Task: estimate the HSE06 result for TlAg2AsO4 (space group I-42m, no. 121).
Answer: calculated bandgap energy 3.04 eV

Q: What does r2SCAN give for Y4Pd2In5 (space group P2/m, no. 10)?
A: The atomic volume is 24.4 Å³/atom.

Task: estimate the r2SCAN+rVV10 result for non-crystalline barium zirconium lanthanum oxide (Zr/(Ba+Zr+La) = 0.32, La/(Ba+Zr+La) = 0.31) (remark: a learned potential made the glass).
Answer: 300 K min. thermal conductivity (Cahill-Pohl) 0.65 W m-1 K-1, high-temperature amorphous limit of thermal conductivity (Cahill–Pohl) 0.70 W m-1 K-1, longitudinal sound velocity 4.21 km s⁻¹ and transverse speed of sound 2.12 km s⁻¹

Q: What does r2SCAN with HSE06 band edges give for Al on Zn's site in Mg5ZnO6 (space group C2/m) (in the growth that favours it most)?
A: The defect formation energy at mid-gap is 0.07 eV.

Task: estimate the r2SCAN+rVV10 shifted to the HSE06 gap result for C11H7Cl3N2O (space group P-1, no. 2).
Answer: n∞ 1.80, ion-clamped dielectric constant 3.25, refractive index at 589 nm 1.85, optical birefringence (λ → ∞) 0.419, birefringence at a wavelength of 589 nm 0.468 and Abbe's number 22

Task: estimate the r2SCAN result for CsAcPdO3 (space group C2/m, no. 12).
Answer: Vzz at the Cs nucleus -11.5 ×10²¹ V/m², asymmetry parameter of the electric field gradient at Cs 0.11, modulus of the cesium nuclear quadrupole coupling e²Qq/h 0.953 MHz, highest ν_NQR(Cs) 0.204 MHz, Vzz at the Ac nucleus 14.8 ×10²¹ V/m² and asymmetry parameter of the electric field gradient at Ac 0.35

Q: What does r2SCAN give for HfNb3Co8 (space group R3m)?
A: The volume scaling exponent of the magnetic moment is 1.31 and the inverse volume compressibility is 202 GPa.

Q: What does r2SCAN give for Ta8Ir (space group I4/mmm, no. 139)?
A: The elastic constant C11 is 318 GPa, the elastic constant C12 is 163 GPa, the elastic constant C13 is 186 GPa, the elastic constant C33 is 290 GPa, the elastic constant C44 is 72.0 GPa and the elastic constant C66 is 64.3 GPa.

Q: What does PBEsol give for the (10-10) surface of Ca2Pd (space group P-62m, no. 189) (6.8 Å thin film)?
A: The E_surf is 0.57 J/m^2.

Task: estimate the r2SCAN result for CaAl3 (space group R-3m, no. 166).
Answer: plasma energy 4.28 eV, RMS Fermi velocity 5.74 ×10⁵ m/s, product of electrical resistivity ρ and carrier mean free path λ 16.6 ×10⁻¹⁶ Ω m², minimum plasma energy ħω_p 4.20 eV, ωp,max 4.32 eV and ρ0λ along the best axis 16.5 ×10⁻¹⁶ Ω m²

Q: What does r2SCAN give for Na2CoSe2 (space group Ibam, no. 72)?
A: The atomic volume is 22.8 Å³/atom.

Q: What does r2SCAN give for ZrV5Mo6 (space group Immm, no. 71)?
A: The atomic volume is 14.9 Å³/atom.

Q: What does HSE06 give for NiInTeO6 (space group P42nm, no. 102)?
A: The max abs(m) in Ni atomic spheres is 1.02 μ_B.

As measured, CuRh2S4 (Fd-3m) has a = 9.72 Å (spinel).
Q: What does BEEF-vdW give for spinel CuRh2S4 (space group Fd-3m)?
A: The unit-cell edge length a is 9.931 angstrom.

Q: What does r2SCAN give for Li3P7 (space group P212121)?
A: The vib. free energy (50 K) is 51 meV per atom, the vib. free energy (100 K) is 49 meV per atom, the vib. free energy (200 K) is 37 meV per atom, the vib. free energy (298 K) is 16 meV per atom, the vib. free energy (600 K) is -86 meV per atom and the vib. free energy (1000 K) is -279 meV per atom.

Task: estimate the MS2 result for HfW2N (space group Cmmm, no. 65) (remark: doubtful: it includes the strain energy of another functional's geometry).
Answer: E_form -0.30 eV per atom